Crystal & Space group & Case & Functional & Remark & Result \\
\hline
RbLiGeF6 & P312 & +1% biaxial strain in the (11-20) plane & r²SCAN & - & calculated band gap 7.16 eV \\
layered LiNbO2(0001)/rhombohedral Al4C3(0001) stack & - & - & r2SCAN+rVV10 with HSE06 band edges & - & valence offset (film less substrate) 2.02 eV; conduction offset (film less substrate) 2.23 eV \\
Si2Se & Cmcm & S on Se's site, in the growth that favours it most & r2SCAN+rVV10 with HSE06 band edges & - & formation energy with Fermi level in mid gap 0.17 eV \\
Ta2S & P4/nmm & - & r2SCAN+rVV10 & - & shear modulus 71.2 GPa; Young's modulus 174 GPa; Poisson ratio 0.22; density 12.9 g/cm³; hydrostatic bulk modulus 81.0 GPa; universal anisotropy index 1.8 \\
Cu3SbS3 & P212121 & - & r2SCAN+SOC & The undoped crystal's own electrons and holes change the coefficient by 10 μV/K or more up to 10¹⁸ per cm³ at 900 K, and the second set's often at heavier doping and lower temperature too. Those values hang on the gap, and on giving electrons and holes the same relaxation time. r2SCAN usually makes a gap too narrow. HSE06 gives these bands a gap of 1.93 eV & undoped conductivity over relaxation time (600 K) 0.00011 ×10¹⁸ per Ω m s; undoped conductivity over relaxation time (900 K) 0.0084 ×10¹⁸ per Ω m s \\
Ba2FeWO6 & Immm & - & r2SCAN+U & - & distance to the next valence band of its spin 1.42 eV \\
SrCu2O4 & I41/a & N_O, assuming phase equilibrium with the bulk decomposition products & r2SCAN with HSE06 band edges & - & formation energy with Fermi level at valence band top (charge 0) 3.83 eV; formation energy with Fermi level at valence band top (charge -1) 6.21 eV \\
SrNb8O14 & Pbam & - & r2SCAN shifted to the HSE06 gap & - & refractive index at 589 nm (along a) 3.20; refractive index at 589 nm (along b) 3.08; refractive index at 589 nm (along c) 3.35 \\
amorphous Al2O3 & - & Hf_Al, average over sites & HSE & this method failed its lab check; a learned potential made the glass & effective correlation energy U (charge 0) -0.16 eV \\
ScAu2 & I4/mmm & - & PBEsol+SOC & - & plasma energy 4.4 eV; root mean square Fermi speed 0.62 ×10⁶ m/s; coupling weighted logarithmic mean phonon energy 11 meV; coupling weighted root mean square phonon energy 17 meV; lambda times mean square phonon energy 49 meV²; phonon energy below which half of lambda lies 11 meV \\
Zr3GeO8 & I-42m & O 1s core level, reference: IrO2, in space group 136 & r²SCAN & - & binding energy from the valence band top 528.07 eV; binding energy shift -1.93 eV; initial state part of the shift -3.50 eV; screening part of the shift 1.57 eV \\
MgSn2Bi & P21/m & - & r2SCAN+rVV10 & - & quadrupole coupling size (Bi) 565 MHz; highest NQR line (Bi) 91.7 MHz \\